First-principles data

formula & space group & theory & result \\
\hline
Ta3RuRh2 & P4/mmm & r²SCAN & convex hull distance ΔE$_{hull}$ 75 meV atom⁻¹; atomization energy per atom 7.26 eV per atom; DOS at the Fermi level 0.91 per eV per atom; Sommerfeld parameter γ from the bare DOS at E$_{F}$ 12.84 mJ/(mol K²); density ρ 14.97 g/cm³; ΔE$_{f}$ with SOC -0.424 eV per atom \\
NpS$_{4}$Y$_{3}$ & R-3m, #166 & r²SCAN & convex hull distance ΔE$_{hull}$ 0.0 meV atom⁻¹; atomization energy per atom 5.79 eV per atom; DOS at the Fermi level 0.49 per eV per atom; Sommerfeld parameter γ from the bare DOS at E$_{F}$ 9.20 mJ/(mol K²); density ρ 6.12 g/cm³; ΔE$_{f}$ with SOC -2.195 eV per atom \\
CePtSn & Pnma, #62 & r²SCAN & convex hull distance ΔE$_{hull}$ 0.0 meV atom⁻¹; atomization energy per atom 5.42 eV per atom; DOS at the Fermi level 0.78 per eV per atom; Sommerfeld parameter γ from the bare DOS at E$_{F}$ 5.55 mJ/(mol K²); density ρ 10.75 g/cm³; ΔE$_{f}$ with SOC -1.104 eV per atom \\
Co$_{3}$P$_{2}$Pr & Pmmn, #59 & r²SCAN & convex hull distance ΔE$_{hull}$ 47 meV atom⁻¹; DOS at the Fermi level 0.49 per eV per atom; Sommerfeld parameter γ from the bare DOS at E$_{F}$ 6.96 mJ/(mol K²); density ρ 7.58 g/cm³; M$_{tot}$ (excl. 4f) 1.3 μB per formula unit \\
S$_{2}$Se$_{3}$Sn$_{6}$Te & C2/m, #12 & r²SCAN+rVV10 & convex hull distance ΔE$_{hull}$ 65 meV atom⁻¹; atomization energy per atom 3.53 eV per atom; DOS at the Fermi level 0.04 per eV per atom; Sommerfeld parameter γ from the bare DOS at E$_{F}$ 1.1 mJ/(mol K²); density ρ 5.81 g/cm³; ΔE$_{f}$ with SOC -0.385 eV per atom \\
Pd$_{12}$Sn$_{3}$V & P4/mmm, #123 & r²SCAN & convex hull distance ΔE$_{hull}$ 2 meV atom⁻¹; atomization energy per atom 4.42 eV per atom; DOS at the Fermi level 0.26 per eV per atom; Sommerfeld parameter γ from the bare DOS at E$_{F}$ 9.6 mJ/(mol K²); density ρ 11.16 g/cm³; ΔE$_{f}$ with SOC -0.438 eV per atom \\
Ag$_{2}$AlCa & Pnma, #62 & r²SCAN & convex hull distance ΔE$_{hull}$ 6 meV atom⁻¹; atomization energy per atom 3.14 eV per atom; DOS at the Fermi level 0.32 per eV per atom; Sommerfeld parameter γ from the bare DOS at E$_{F}$ 3.08 mJ/(mol K²); density ρ 5.58 g/cm³ \\
Ir$_{2}$MgSc & P4/mmm, #123 & r²SCAN & convex hull distance ΔE$_{hull}$ 6 meV atom⁻¹; atomization energy per atom 5.77 eV per atom; DOS at the Fermi level 0.31 per eV per atom; Sommerfeld parameter γ from the bare DOS at E$_{F}$ 2.96 mJ/(mol K²); density ρ 12.06 g/cm³; ΔE$_{f}$ with SOC -0.743 eV per atom \\
AuNb & P4/mmm, #123 & r²SCAN & convex hull distance ΔE$_{hull}$ 50 meV atom⁻¹; atomization energy per atom 5.06 eV per atom; DOS at the Fermi level 0.75 per eV per atom; Sommerfeld parameter γ from the bare DOS at E$_{F}$ 3.52 mJ/(mol K²); density ρ 13.84 g/cm³; ΔE$_{f}$ with SOC -0.174 eV per atom \\
IrNiO$_{4}$ & Cmmm, #65 & r²SCAN & convex hull distance ΔE$_{hull}$ 3 meV atom⁻¹; atomization energy per atom 4.82 eV per atom; DOS at the Fermi level 0.26 per eV per atom; Sommerfeld parameter γ from the bare DOS at E$_{F}$ 3.66 mJ/(mol K²); density ρ 8.59 g/cm³; ΔE$_{f}$ with SOC -0.982 eV per atom \\
AsBiGa$_{2}$ & R3m, #160 & r²SCAN+rVV10 & convex hull distance ΔE$_{hull}$ 79 meV atom⁻¹; atomization energy per atom 3.06 eV per atom; DOS at the Fermi level 0.07 per eV per atom; Sommerfeld parameter γ from the bare DOS at E$_{F}$ 0.60 mJ/(mol K²); density ρ 6.54 g/cm³; ΔE$_{f}$ with SOC -0.128 eV per atom \\
Cu2Si & Cm & r²SCAN & convex hull distance ΔE$_{hull}$ 124 meV atom⁻¹; atomization energy per atom 4.10 eV per atom; DOS at the Fermi level 0.25 per eV per atom; Sommerfeld parameter γ from the bare DOS at E$_{F}$ 1.77 mJ/(mol K²); density ρ 7.08 g/cm³ \\
FeSe$_{5}$Ta$_{2}$ & Cmcm, #63 & r²SCAN+rVV10 & convex hull distance ΔE$_{hull}$ 19 meV atom⁻¹; atomization energy per atom 5.17 eV per atom; DOS at the Fermi level 0.09 per eV per atom; Sommerfeld parameter γ from the bare DOS at E$_{F}$ 1.60 mJ/(mol K²); density ρ 7.59 g/cm³; ΔE$_{f}$ with SOC -0.778 eV per atom \\
AgS$_{4}$UY & Imma, #74 & r²SCAN+rVV10 & convex hull distance ΔE$_{hull}$ 37 meV atom⁻¹; atomization energy per atom 5.32 eV per atom; DOS at the Fermi level 0.09 per eV per atom; Sommerfeld parameter γ from the bare DOS at E$_{F}$ 1.47 mJ/(mol K²); density ρ 5.30 g/cm³; ΔE$_{f}$ with SOC -1.632 eV per atom \\
STe$_{2}$Y$_{3}$ & P-3m1, #164 & r²SCAN+rVV10 & convex hull distance ΔE$_{hull}$ 70 meV atom⁻¹; atomization energy per atom 5.30 eV per atom; DOS at the Fermi level 0.69 per eV per atom; Sommerfeld parameter γ from the bare DOS at E$_{F}$ 9.72 mJ/(mol K²); density ρ 5.87 g/cm³; ΔE$_{f}$ with SOC -1.772 eV per atom \\
HfMg$_{5}$Rh$_{6}$ & Cmmm, #65 & r²SCAN & convex hull distance ΔE$_{hull}$ 0.0 meV atom⁻¹; atomization energy per atom 4.62 eV per atom; DOS at the Fermi level 0.38 per eV per atom; Sommerfeld parameter γ from the bare DOS at E$_{F}$ 10.8 mJ/(mol K²); density ρ 8.40 g/cm³; ΔE$_{f}$ with SOC -0.656 eV per atom \\